DFT-HSE06 gives MnGe4S5 in I4 (remark: not the ground state) a total magnetic moment per atom of 0.50 μB per atom.
DFT-r2SCAN predicts that Zn4HfN4 in I213 has a crystallographic density Dx of 7.31 g/cc, an E_hull (compound itself excluded from the hull) of 84 meV/atom and an atomisation energy per atom of 3.94 eV per atom.
DFT-HSE06 gives Nb_W in a-O75W25 (remark: this method missed its lab check; a learned potential made the glass) a trap level σ over sites (vertical transition 0 → -1, energies from Ev) of 0.29 eV.
r2SCAN+U gives Ba3Cr2WO9 in P63/mmc a total magnetic moment per atom of 0.00 μB per atom.
r2SCAN+rVV10 predicts that RhIrBr6 in C2 has an electron effective mass me* at 5° to [101] of 0.86 mₑ, an effective mass of electrons along the crystallographic b axis of 4.5 mₑ and an electron effective mass me* at 5° to [10−1] of 12 mₑ.
DFT (HSE06) gives K2Fe4O7 in #162 an Eg (HSE06 starting point for G₀W₀) of 3.27 eV.
DFT-HSE06 gives NaAgPdF6 in #163 a theoretical minimum direct energy gap of 2.24 eV and a theoretical fundamental gap including spin–orbit effects of 2.21 eV.
DFT-r2SCAN predicts that a (111) slab of CsCl-type MnZn (top layer half a layer of Mn, then Zn) has a μ_loc (topmost Mn atoms) of 4.14 μ_B.
GW (G0W0@r2SCAN) predicts that Ba2LaNbO6 in C2/m has a theoretical energy gap of 4.94 eV.
DFT-r2SCAN predicts that CuSeS in #31 has a Drude plasma frequency of 4.79 eV, a vF,rms of 5.94 ×10⁵ m/s, a ρ0 × λ of 13.1 ×10⁻¹⁶ Ω m², a ħω_p,min of 3.99 eV, a maximum plasma frequency of 5.49 eV and a best-axis ρλ of 10.3 ×10⁻¹⁶ Ω m².
DFT-HSE06 predicts that PbO in #42 has a theoretical energy gap of 2.71 eV. Measurements on PbO (phase not stated) find a band gap of 2.0 eV (indirect).
r2SCAN shifted to the HSE06 gap predicts that CuInTiS3 in #11 has a refractive index at 589 nm in a direction 45° from the a axis of 3.85, a refractive index n for 589 nm light polarised at 23° to the c axis of 4.03 and an index of refraction along b at a wavelength of 589 nm of 4.02.
HSE12s gives CaDyIr2Al in #5 a theoretical energy gap of 0.00 eV.
rev-vdW-DF2 predicts that SnZrS3Te in P3m1 has a density of electronic states g(E) within roughly 0.2 eV on either side of the Fermi level of 0.327 states/eV per atom.
DFT-r2SCAN gives PbZrO3 in Pbam an electric field gradient (EFG) Vzz at zirconium nuclei of -2.87 ×10²¹ V/m², a η of the EFG at Zr of 0.62, a Zr NQCC (absolute value) of 12.2 MHz and a highest pure quadrupole resonance frequency of zirconium of 3.44 MHz.
r2SCAN+D3(BJ)-ATM predicts that Hf2TaSe4Te2 in #156 has a density of electronic states g(E) within roughly 0.2 eV on either side of the Fermi level of 0.346 states/eV per atom.